First-principles data

Formula  Space group  Method  Result
CaMgF4  P4/mmm  r2SCAN  cell volume V (Z = 1) 70.04 Å³
Rb2LiSb  Cmcm  PET-MAD-S 1.6+D3(BJ) (machine-learned potential)  cell volume V (16 atoms) 611.9 Å³
orthorhombic CoCr5  Cmmm  MEAM (force field)  cell volume V (Z = 2) 139.6 Å³; volume per atom 11.64 Å³
monoclinic FLaO5Ti2  Cm  PBEsol  cell volume V (Z = 2) 238.1 Å³
Au2Hg6S3O  Pmm2  LDA  cell volume V 238.4 Å³; number of atoms in the cell 12; volume per atom 19.87 Å³
orthorhombic Ag3CoNi4  Cmmm  PET-OMat-S (machine-learned potential)  cell volume V 213.4 Å³; number of formula units Z 2
monoclinic AsGe4Sb3Sr2  Cm  r2SCAN  cell volume V 550.6 Å³; number of atoms in the cell 20
cubic Si2Sn  Fm-3m  PET-OMAD-S (machine-learned potential)  cell volume V 269.3 Å³; number of atoms in the cell 12; volume per atom 22.44 Å³